DFT (r2SCAN) gives the Mössbauer hyperfine parameters of 151Eu in monoclinic EuFe<sub>2</sub>(SeO<sub>3</sub>)<sub>4</sub> (space group P2/m) a Eu isomer shift δ (vs. EuF<sub>3</sub>) of -7.5 mm/s.
DFT (r2SCAN) gives the Mössbauer hyperfine parameters of 151Eu in monoclinic Eu<sub>2</sub>CmTaO<sub>6</sub> (space group P2<sub>1</sub>/c) a Eu isomer shift δ (vs. EuF<sub>3</sub>) of -12.0 mm/s, a europium nuclear quadrupole coupling e²Qq of -14.60 mm/s, a V<sub>zz</sub> at the Eu nucleus of -11.6 ×10²¹ V/m² and an EFG asymmetry parameter η at the Eu site of 0.46.
DFT (r2SCAN) gives the Mössbauer hyperfine parameters of 151Eu in pyrochlore ruthenate Eu<sub>2</sub>Ru<sub>2</sub>O<sub>7</sub> a Eu isomer shift δ (vs. EuF<sub>3</sub>) of -1.6 mm/s.
DFT (r2SCAN) predicts that the Mössbauer hyperfine parameters of 151Eu in tetragonal EuAu<sub>2</sub>AlSi (space group P4/nmm) has a Eu isomer shift δ (vs. EuF<sub>3</sub>) of -9.1 mm/s, a europium nuclear quadrupole coupling e²Qq of 7.03 mm/s, a V<sub>zz</sub> at the Eu nucleus of 5.59 ×10²¹ V/m² and an EFG asymmetry parameter η at the Eu site of 0.06.